Simulation summary

When Sc6BiSb3Te2 (C2) is calculated with DFT (PBEsol) (remark: doubtful: it relaxed to a cell whose proportions differ from the given one's by over 8%), the volume of the unit cell is 593.3 Å³ and the number of atoms in the cell is 24.
When AgBF4 (Cmcm) is calculated with DFT (r2SCAN), the unit cell volume (24 atoms) is 320.5 Å³.
When NaAg2Br4 (Imma) is calculated with r2SCAN+rVV10, the unit cell volume (28 atoms) is 706.7 Å³.
We ran DFT (PBEsol) on GaPd6Te (P4/mmm) and found that its unit cell volume (Z = 1) is 122.2 Å³.
When NiCo4Pd (P2/m) is calculated with N12, the conventional cell volume (Z = 1) is 67.62 Å³.
We ran DFT (r2SCAN) on Pr3Mg (I4/mmm) and found that its unit cell volume is 260.0 Å³ and its number of formula units Z is 2.
We ran hybrid DFT (HSE06) on Li6ZnON2 (R-3m) and found that its volume of the unit cell (hexagonal axes, 30 atoms) is 285.6 Å³ and its volume per atom is 9.520 Å³.
We ran r2SCAN+SOC on SnPbSe2 (P4/mmm) and found that its volume of the unit cell (Z = 1) is 113.3 Å³.
We ran rev-vdW-DF2 on ZrW2O8 (P-3m1) and found that its volume of the conventional unit cell is 179.6 Å³ and its number of atoms in the cell is 11.
We ran vdW-DF2 on In3AlGa2As3Sb3 (P31m) and found that its conventional cell volume (Z = 1) is 395.3 Å³.
When C6H4Cl2N2NiO (P2/c) is calculated with r2SCAN+rVV10, the conventional cell volume (Z = 2) is 364.8 Å³.
We ran DFT (r2SCAN) on Cu5AlGe (P4/mmm) and found that its cell volume is 92.75 Å³, its number of formula units Z is 1 and its volume per atom is 13.25 Å³.
We ran rSCAN on SnPbSeTe (I-4m2) and found that its conventional cell volume is 499.4 Å³ and its number of formula units Z is 4.
When Ca2PbSnF8 (P4mm) is calculated with PBE+D3(BJ), the cell volume is 184.9 Å³ and the number of formula units Z is 1.
When HfNiSi (F-43m) is calculated with vdW-DF-cx, the cell volume V is 190.3 Å³, the number of formula units Z is 4 and the volume per atom is 15.86 Å³.
We ran DFT (r2SCAN) on CuMgInTe3 (C2221) and found that its unit cell volume (Z = 4) is 755.0 Å³.
When Co3Au2HgSn2 (Fmmm) is calculated with DFT (r2SCAN), the unit-cell volume is 1142 Å³, the number of atoms in the cell is 64 and the volume per atom is 17.84 Å³.
We ran PET-OMat-S+D3(BJ) (machine-learned potential) on hexagonal La2O3 (P-3m1) and found that its cell volume is 81.00 Å³ and its number of formula units Z is 1.
We ran DFT (LDA) on BaIrGe2 (R-3m) and found that its conventional cell volume (hexagonal axes) is 263.4 Å³ and its number of formula units Z is 3.
We ran rev-vdW-DF2 on YCl (F-43m) and found that its unit cell volume is 235.2 Å³ and its number of formula units Z is 4.
When Cu5V2O8 (P21/c) is calculated with r2SCAN+U, the cell volume is 382.2 Å³ and the number of atoms in the cell is 30.
We ran DFT (r2SCAN) on zinc blende CdS and found that its unit cell volume (8 atoms) is 203.1 Å³.
We ran r2SCAN+rVV10 on ThZrI8 (I-4) and found that its unit cell volume is 744.2 Å³ and its number of atoms in the cell is 20.
When hcp La (P63/mmc) is calculated with PBEsol+U, the cell volume is 68.95 Å³, the number of atoms in the cell is 2 and the volume per atom is 34.47 Å³.
We ran SevenNet-0 (machine-learned potential) on Mg3ZnO (Pm-3m) and found that its unit cell volume is 76.09 Å³, its number of formula units Z is 1 and its volume per atom is 15.22 Å³.
When MoWC2 (P-6m2) is calculated with DFT (r2SCAN), the cell volume V is 83.02 Å³ and the number of formula units Z is 2.
We ran DFT (LDA) on Nb2Si2CGe3 (Cmm2) and found that its unit cell volume (Z = 4) is 515.2 Å³.
We ran DFT (r2SCAN) on Li6BeMoO6F2 (Fm-3m) and found that its cell volume (64 atoms) is 488.3 Å³ and its volume per atom is 7.630 Å³.
We ran PBEsol+D3(BJ) on GeSnC2 (P-4m2) and found that its conventional cell volume is 54.45 Å³, its number of formula units Z is 1 and its volume per atom is 13.61 Å³.
We ran rVV10 on BP (P63/mmc) and found that its volume of the conventional unit cell (Z = 2) is 66.40 Å³.
When Ca2ZnN2 (I4/mmm) is calculated with hybrid DFT (HSE06), the unit-cell volume is 160.7 Å³ and the number of atoms in the cell is 10.
We ran DFT (r2SCAN) on BeGeAsP (Cc) and found that its cell volume V (16 atoms) is 297.3 Å³ and its volume per atom is 18.58 Å³.